DFT results

MnFe (space group No. 166) by LDA (remark: doubtful: it includes the strain energy of another functional's geometry) -> formation energy -0.06 eV atom⁻¹
Sn(BF₄)F (space group No. 9) by r²SCAN+rVV10 -> electron effective mass me* along the b direction 0.99 m_0, effective electron mass at 5° to the c direction 1.2 m_0, me* at 5° from the (100) plane normal 13 m_0
GeTeCl (space group P-1) by r²SCAN+rVV10 -> n-type DOS effective mass 0.87 m_0, Nc at 300 K 2e+19 per cm³, energy separation between the two lowest conduction bands 0.86 eV, valence-band hole effective mass 0.23 m_0, DOS effective mass m*_DOS (holes) 0.88 m_0, effective DOS Nv (T = 300 K) 2.1e+19 per cm³
RbAlF₄ (space group No. 123) by r2SCAN -> n-type DOS effective mass 0.51 m_0, Nc at 300 K 9.1e+18 per cm³, energy separation between the two lowest conduction bands 1.66 eV, valence-band hole effective mass 5.1 m_0, DOS effective mass m*_DOS (holes) 11 m_0, effective DOS Nv (T = 300 K) 9.5e+20 per cm³
Pa-3 SrN₂O₆(100)/I4/mmm Sr₂TiO₄(001) junction by r²SCAN+rVV10 with HSE06 band edges -> VBM of the film relative to the substrate -4.33 eV, CBM of the film relative to the substrate -2.08 eV
Cs₂(N₃)Br (space group No. 127), hole carriers by HSE06 + SOC -> peak thermoelectric power factor per relaxation time at 300 K 6.7 ×10¹⁰ W/(m K² s), peak thermoelectric power factor per relaxation time at 600 K 11 ×10¹⁰ W/(m K² s), peak thermoelectric power factor per relaxation time at 900 K 13 ×10¹⁰ W/(m K² s)
RbSeS₄ (space group No. 2) by r²SCAN+rVV10 -> convex hull distance ΔE_hull 53 meV atom⁻¹, crystal binding energy relative to isolated atoms 3.02 eV atom⁻¹, theoretical density 2.91 g/cm^3
CuTi2Se4 (space group C2/m) by r2SCAN -> C44 32.9 GPa, C55 29.6 GPa, C66 39.3 GPa, C15 4.7 GPa, C25 -3.7 GPa, C35 -10.6 GPa
Im-3m Nb(110)/P6₃/mmc Tb(10-11) interface by r²SCAN+rVV10 -> work of separation 2.86 J m-2, d_min (film–substrate) 2.97 Å, V_CPD 1.40 eV
MgZnF₄ (space group No. 12) by r²SCAN+rVV10 -> exfoliation energy 14.0 meV Å⁻², exfoliation energy 38 meV atom⁻¹, E_exf (lower-energy stacking) 18.7 meV Å⁻², ionisation energy I of the free-standing layer 9.33 eV
Nd₂BiN (space group No. 129) by r²SCAN+rVV10 -> density of states at the Fermi level 0.12 per eV per atom
Pm-3m TbHg(110)/I-4 Cu₂ZnSnS₄(100) interface by r²SCAN+rVV10 (remark: this method failed a lab check: work of separation) -> work of separation 2.14 J m-2
Ge₃Si (space group No. 115) by r2SCAN -> Ge 4s PDOS per atom integrated over occupied states 1.3, band center ε_4s − E_VBM of occupied Ge states -9.37 eV, Ge 4p PDOS per atom integrated over occupied states 2.7, band center ε_4p − E_VBM of occupied Ge states -3.76 eV, Si 3p PDOS per atom integrated over occupied states 2.7, band center ε_3p − E_VBM of occupied Si states -3.95 eV
La₃Pt₈In (space group No. 160) by r2SCAN -> imaginary part of the dielectric constant due to interband transitions at 3 eV 16, imaginary part of the dielectric constant due to interband transitions at 5 eV 9.3
Nb₃B₄ (space group No. 71), temp. 600 K by r2SCAN (remark: metallic, and in good metals electrons carry most of the heat; by r2SCAN, their part is 74 W/(m K) at 300 K; the lattice part leaves out scattering by electrons, so may be too high) -> a-axis lattice thermal conductivity 39 W/mK, lattice contribution to the b-axis thermal conductivity 36 W/mK, LTC along the c-axis 23 W/mK
KPbLaBr6 (space group P-31c) by HSE06 -> calculated bandgap energy 5.14 eV
Fm-3m Co2FeAl(110) on Fm-3m K2Te(110) by r²SCAN+rVV10 -> d_min (film–substrate) 2.78 Å, interfacial dipole 2.55 eV
Cs₂ZnOs(CN)₆ (space group No. 225) by r2SCAN -> formation energy -0.26 eV atom⁻¹
Y₃Ni₄As₄ (space group No. 71) by WC -> average DOS within approximately ±0.4 eV of the Fermi level 0.535 states/eV per atom
C₆H₅O₄N₃ (space group No. 14) by r2SCAN -> ε_elec from r2SCAN 3.37
AgZnGaSe₃ (space group No. 20), temperature: 900, bands: hse06, carriers: electrons, doping: 19 by strained cells' stresses (r²SCAN) -> longitudinal elastic constant supplied to AMSET 90 GPa
GaRuO₃ (space group No. 13) by r2SCAN -> formation energy -1.47 eV atom⁻¹
CaCuP₂O₇ (space group No. 14) by HSE06 -> high-frequency dielectric constant 2.83, RI 1.68, refractive index anisotropy (Δn) 0.059, below-gap reflectance 0.065, electronic polarizability 11.7 Å³ per formula unit
GaAl₃As₃Sb (space group No. 8) by PBEsol -> V/N 24.2 Å³ per atom